With r2SCAN meta-GGA, we obtain for the O(1s) photoemission peak of macedonite (PbTiO3) (reference: IrO2, in space group 136) a core-level-to-VBM binding energy difference of 528.43 eV, a binding energy shift ΔE_B of -1.57 eV, a ΔBE (initial-state contribution) of -2.51 eV and a final-state contribution to the core-level shift of 0.95 eV. Calculations on AlB2P3 (space group P3m1, no. 156) with r2SCAN meta-GGA yield a calculated energy band gap of 0.5 eV. With HSE06+BSE, we obtain for Cs2TeO4 (space group I-42m, no. 121) (lattice parameters set to Rb2TeO4 values) a ground-state direct-exciton binding energy of 2.745 eV and a lowest optically allowed excitonic transition energy of 3.316 eV. Calculations on DyAsS (space group Pnma, no. 62) with HSE06 hybrid DFT yield a thermopower of the undoped material at 300 K assuming DOS-proportional scattering of -4 uV/K, a thermopower of the undoped material at 600 K assuming DOS-proportional scattering of 48 uV/K and a thermopower of the undoped material at 900 K assuming DOS-proportional scattering of 48 uV/K. Calculations on Co21In2B6 (space group Fm-3m, no. 225) with r2SCAN meta-GGA yield a formation energy from the elements of -0.1 eV/atom. With r2SCAN meta-GGA, we obtain for Mg4Au4GaHg3 (space group P-43m) a minimum optical phonon frequency ω_min at the Γ point (imaginary modes negative) of 41.61 cm-1. With r2SCAN meta-GGA, we obtain for WCr7 (space group R-3m, no. 166) a tungsten electric field gradient (V_zz) of -3.89 ×10²¹ V/m² and a (V_xx − V_yy)/V_zz at the W site of 0.00. With r²SCAN+U, we obtain for Sr2CoGaO5 (space group Cmc21, no. 36) an average volume per atom of 13 Å³ per atom. Calculations on Zr2Fe3Ni (space group P63/mmc, no. 194) with r2SCAN meta-GGA yield an unscreened plasma energy of the conduction electrons of 1.65 eV, a minimum unscreened plasma energy over polarizations of 1.55 eV, a lowest plasmon energy ħω_pl of 16.63 eV, a localised surface plasmon Q factor (−ε_1/ε_2) for 633 nm light of 0.11, a solar absorptivity of the opaque material of 37 % and a visible light transmittance of a 10 nm film of 16 %. With r2SCAN meta-GGA, we obtain for ScAuGe (space group P-6m2, no. 187) a plasma frequency of 1.46 eV, a Fermi-surface rms average of v_F of 3.67 ×10⁵ m/s, a ρ_0λ product of 116 ×10⁻¹⁶ Ω m², a plasma frequency along the direction where it is lowest of 1.10 eV, a maximum Drude plasma frequency of 1.62 eV and a resistivity × MFP along the best axis of 110 ×10⁻¹⁶ Ω m². Calculations on a Sc4TiIn5(110) slab (space group P4/mmm, no. 123) (6.6-Å-thick slab) with DFT-LDA (remark: doubtful: it includes the strain energy of another functional's geometry) yield a surface energy σ of 1.3 J/m^2. With r²SCAN+rVV10, we obtain for Au2HgAs2 (space group Cmcm, no. 63) a crystallographic density D_x of 10.27 g/cm3 and a crystal binding energy relative to isolated atoms of 2.89 eV/atom. Calculations on Hg2Be2SeTe3 (space group P3m1, no. 156) (under biaxial strain of +2.4% in the (10-10) plane) with r2SCAN meta-GGA yield an average volume per atom of 28 Å³ per atom. Calculations on a random alloy of CdSiAs0.75P1.25 (space group I-42d) with r2SCAN meta-GGA yield an average volume per atom of 22 Å³ per atom. Calculations on Y2RuB10 (space group Pbam) with r2SCAN meta-GGA yield a partial DOS of Y 4d states at E_F per eV and Y atom of 0.18, a partial DOS of Ru 4d states at E_F per eV and Ru atom of 0.28 and a partial DOS of B 2p states at E_F per eV and B atom of 0.053. Calculations on IrPtSn2 (space group Pmma, no. 51) with r2SCAN meta-GGA yield a width of the hyperbolic frequency range of 0.00 eV and a mean imaginary dielectric constant ε₂ due to interband transitions at wavelengths of 800 to 2500 nm of 19. With HSE06+SOC, we obtain for hole-type charge carriers in antifluorite Ca2Sn a Seebeck coefficient at 600 K and a carrier concentration of 1e+18 cm⁻³ of 795 uV/K, a Seebeck coefficient at 600 K and a carrier concentration of 1e+19 cm⁻³ of 607 uV/K, a Seebeck coefficient at 600 K and a carrier concentration of 1e+20 cm⁻³ of 411 uV/K and a Seebeck coefficient at 600 K and a carrier concentration of 1e+21 cm⁻³ of 229 uV/K. With r2SCAN meta-GGA, we obtain for Ba3Ga2HfO8 (space group P-3m1, no. 164) a Ba 5p orbital occupancy per atom of 5.9, a centroid of the occupied Ba 5p PDOS (E_VBM = 0) of -10.83 eV, a Ga 4s orbital occupancy per atom of 0.5, a centroid of the occupied Ga 4s PDOS (E_VBM = 0) of -5.47 eV, a Ga 4p orbital occupancy per atom of 0.8 and a centroid of the occupied Ga 4p PDOS (E_VBM = 0) of -3.10 eV. With r2SCAN meta-GGA, we obtain for Eu2Pt3Si5 (space group Ibam, no. 72) a worst-axis resistivity scaling figure of merit ρ_0 × λ of 33.6 ×10⁻¹⁶ Ω m². Calculations on 15R-SiC (+1.6% strain along the [11-20] axis, no transverse cell relaxation) with r2SCAN meta-GGA yield a strain energy per atom of 4.201 meV atom⁻¹ and a σ_uniaxial (tensile > 0) of 8.025 GPa. Calculations on Pb3Cd2Se5 (space group R-3m) with LAK yield a harmonic average of the effective mass of holes over crystal directions of 0.318 m0. Calculations on interstitial O (O_i) in Na2BeB2O5 (space group C2/c, no. 15) with r²SCAN with HSE06 band edges yield a (0/+1) CTL above the VBM of 0.38 eV, a (0/+1) CTL below the CBM of 6.38 eV, a (−1/0) CTL above the VBM of 2.99 eV, a (−1/0) CTL below the CBM of 3.77 eV, a (−2/−1) CTL above the VBM of 3.43 eV and a (−2/−1) CTL below the CBM of 3.33 eV. With r²SCAN+SOC, we obtain for NbWFe4 (space group P-3m1) a spin magnetization of 1.41 T. Calculations on NiCu (space group C2/m, no. 12) with r2SCAN meta-GGA yield a C44 of 68.0 GPa, a C55 of 82.1 GPa, a C66 of 51.6 GPa, a C15 of 32.4 GPa, a C25 of -21.9 GPa and a C35 of -14.1 GPa.